compound & symmetry & functional & result \\
\hline
SiGe & P6_3mc & GFN1-xTB (tight binding) & unit cell volume (8 atoms) 185.2 Å³ \\
2H-WSSe & - & PBE+D3(BJ) & unit cell volume 111.1 Å³; number of formula units Z 2 \\
BaSrSc4S4Se4 & C222 & vdW-DF3-opt1 & cell volume 775.2 Å³; number of formula units Z 2 \\
CaCoIn & Pnma & hybrid DFT (HSE06) & conventional cell volume 246.9 Å³; number of formula units Z 4 \\
In2GaP3 & R3 & OFR2 & volume of the unit cell (hexagonal axes, Z = 6) 847.4 Å³ \\
CoNi5As & P4/mmm & DFT (r2SCAN) & unit cell volume 82.04 Å³; number of formula units Z 1 \\
SnReS3Se & P3m1 & PBE+D3(BJ) & unit cell volume (Z = 2) 243.4 Å³ \\
Na4MgGa2SnO8 & P2/m & r2SCAN+rVV10 & cell volume (16 atoms) 170.2 Å³ \\
BiZnFeO5 & P21/c & r2SCAN+U & cell volume (32 atoms) 441.6 Å³; volume per atom 13.80 Å³ \\
Co2Pd3 & R-3m & DFT (r2SCAN) & unit-cell volume (hexagonal axes, Z = 3) 202.3 Å³ \\
MgCu2GeTe4 & Amm2 & DFT (r2SCAN) & unit cell volume 458.6 Å³; number of formula units Z 2 \\
AuBiS2 & R-3m & DFT (r2SCAN) & unit cell volume (hexagonal axes) 343.2 Å³; number of atoms in the cell 12; volume per atom 28.60 Å³ \\